Calculated properties

* V2MoReSeS7, sheet, on the lattice of W2MoReSeS7: PBE largest single-site spin moment (m_max) 0.793 μ_B
* cubic PbCoNb (F-43m, cubic), (110) surface, 6.3 Å slab: MACE-MPA-0 (machine-learned potential) surface formation energy 1.47 J m⁻²
* monoclinic ScBrCl4 (C2/c, monoclinic): r2SCAN+rVV10 net magnetic moment μ 0.00 μB/atom
* B2 ruthenium aluminide, under biaxial strain of +0.8% in the (001) plane: SevenNet-0 (machine-learned potential) (remark: without LO-TO splitting) maximum zone-center phonon frequency (no LO-TO splitting) 182 cm-1
* hexagonal Rh6PaGeAs3 (P-6m2, hexagonal): r2SCAN net magnetic moment μ 0.00 μB/atom
* rhombohedral Al2CS (R3m, rhombohedral), (11-20) surface, 8.6 Å slab: r2SCAN surface IP 4.74 eV
* cubic Ta2SrCl12 (Pa-3, cubic): r2SCAN+rVV10 formation energy from the elements -1.86 eV atom⁻¹
* NaHg2 (P6/mmm): r2SCAN width of the transparency window above the lowest plasmon 0.32 eV, bandwidth of hyperbolic dispersion 0.31 eV, C*ab 11, CIELAB L* 83, a* value 1, b* color value (+ yellow, − blue) 11
* cubic PtLiAs (F-43m, cubic): r2SCAN minimum principal-axis plasma energy ħω_p,min 7.09 eV, α_sol (flat surface) 25 %, quasi-static Q_LSPR (−ε1/ε2) at 633 nm 2.83, spectral reflectance at 633 nm 83 %, T_vis (daylight, 10 nm thick film) 59 %, polarization contrast in reflectance at 633 nm 0 points
* rhombohedral MoLaN3 (R-3c, rhombohedral), without spin polarization: r2SCAN theoretical density 7.28 g/cc, cohesive energy 5.81 eV atom⁻¹, DOS at the Fermi level 0.23 per eV per atom
* hexagonal Al3Ir2Mn3 (P-6m2, hexagonal), zinc on the aluminum site (9-fold site), 16.7% Zn substitution: PBE (remark: doubtful: the average over energy may be far from the value at the Fermi level itself, and can even change the other way) spin polarization P close to the Fermi level -13.47 %
* monoclinic AuCuNa2Br6 (Cm, monoclinic): r2SCAN+rVV10 theoretical density 4.44 g/cc, energy relative to the most stable decomposition products 97 meV atom⁻¹, cohesive energy 2.70 eV atom⁻¹